LDA predicts that monoclinic cesium thallium indium bromide (Cs$_{2}$TlInBr$_{4}$) (No. 10) has a unit cell volume (8 atoms) of 302.3 Å³. r2SCAN+SOC gives monoclinic rubidium tin hydride (RbSnH$_{2}$) (No. 5) a unit cell volume (Z = 4) of 468.9 Å³ and a volume per atom of 29.31 Å³. PET-OMat-S (machine-learned potential) gives TaCdCu (P4/nmm) a unit cell volume of 102.6 Å³ and a number of atoms in the cell of 6. vdW-DF3-opt2 gives hexagonal tantalum trialuminide (TaAl$_{3}$) (No. 194) a unit cell volume of 128.6 Å³, a number of atoms in the cell of 8 and a volume per atom of 16.07 Å³.